DFT results

- Ba2SnOF6 (#9), temperature: 300 K: DFT (r2SCAN) upper cut-off frequency enclosing 50% of the integrated spectral thermal conductivity κ(ω) for 100 nm grains 45 cm^-1, upper cut-off frequency enclosing 90% of the integrated spectral thermal conductivity κ(ω) for 100 nm grains 286 cm^-1
- La2Pd4PtSn3 (#115): DFT (r2SCAN) plasma energy 4.51 eV, vF,rms 5.50 ×10⁵ m/s, resistivity–mean free path product (ρλ) 14.1 ×10⁻¹⁶ Ω m², lowest Drude plasma frequency 2.42 eV, Drude plasma energy (maximum over directions) 5.25 eV, ρ × λ (best axis) 10.4 ×10⁻¹⁶ Ω m²
- Mg3RhPt2 (P-3m1): DFT (r2SCAN) C_abs/V of a small sphere in water (400–700 nm) 20 μm²/μm³, C_abs/V of a small sphere in water (700–1350 nm) 4.1 μm²/μm³
- Ru5GaAl4 (#123): DFT (r2SCAN) principal component of the electric field gradient at the gallium site -0.44 ×10²¹ V/m², η of the EFG at Ga 0.00, Ga quadrupolar coupling constant CQ (absolute value) 1.81 MHz, highest nuclear quadrupole resonance frequency of gallium 0.903 MHz
- Ba2Pt2Al (R-3m): DFT-PBEsol a 4.354 Å, c 29.63 Å, crystal density 7.085 g/cm³, mean NN distance 2.834 Å, shortest interatomic distance 2.596 Å
- CaPb3 (#221): PBEsol with spin–orbit coupling temperature coefficient of resistivity at 300 K 0.34 % per K, electrical resistivity at 77 K 9.9 μΩ cm, lowest 8 nm nanowire resistivity among the three axes at 300 K 67 μΩ cm, current-weighted carrier mean free path ℓ (300 K) 7.5 nm, Drude momentum relaxation time at 300 K 9.4 fs, Wiedemann–Franz estimate of κe at T = 300 K 17 W m⁻¹ K⁻¹
- Cd3ZnS2Te2 (#160): Stillinger-Weber (force field) bulk modulus K 54 GPa
- Ba3Mg (#63): DFT (r2SCAN) magnetization M 0.1 μ_B/atom
- C14H12ClN5 (P-1): r2SCAN+rVV10 shifted to the HSE06 gap refractive index at 589 nm for light polarized nearly perpendicular to the ab plane 1.76, n(589 nm) at 41° from the b axis 1.89, principal refractive index at 589 nm (45° from a) 1.94
- rutile GeO2, vacancy-mediated S diffusion on the O sublattice, neutral: DFT (r2SCAN) ΔEm for 3D migration 3.56 eV, max. ETS over solute jumps 2.00 eV
- Li2LaYSe4 (#10): r2SCAN shifted to the HSE06 gap refractive index in the long-wavelength limit 2.46, optical dielectric constant 6.06, refractive index n (λ = 589 nm) 2.65, optical birefringence (λ → ∞) 0.101, birefringence value (Δn) at λ = 589 nm 0.131, threshold energy for direct absorption of 1 per micrometer 3.20 eV
- Mg4Hg2Si (#123): r2SCAN, from the optical spectrum Drude plasma frequency 5.46 eV